[PBEsol on HSE06 bands + spin-orbit coupling] wurtzite beryllium selenide (remark: doubtful): μn (directional avg., T = 300 K) = 586.7 cm²/Vs, mobility of electrons within the basal plane at room temperature = 473.0 cm²/Vs, μn (∥ c, T = 300 K) = 814.1 cm²/Vs, p-type carrier mobility at room temperature (orientational average) = 374.6 cm²/Vs, μh,ab (300 K) = 463.5 cm²/Vs